Simulation summary

Calculations on Ti2IrO5(100) (C2/m) (9.6 Å slab) with PBEsol+DMFT yield an electronic heat capacity coefficient γ of 7.584 mJ/(mol K²).

Calculations on a-Sb47Te38Ge15 with r2SCAN+rVV10 (remark: a learned potential made the glass) yield a vibrational entropy at 300 K of 5.77 k_B per atom and a zero-point energy of 18.7 meV/atom.

With PBEsol+DMFT, we obtain for CrNiCo4Al2 (R-3m) an electronic heat capacity coefficient γ of 97.60 mJ/(mol K²).

With r2SCAN+rVV10, we obtain for Eu3O(OH)4 (P-3m1) an energy above hull of 78 meV/atom, a cohesive energy of 4.67 eV/atom, a states at Fermi level of 0.20 per eV per atom, an unenhanced Sommerfeld coefficient of 5.6 mJ/(mol K²) and a density of 5.78 g/cm³.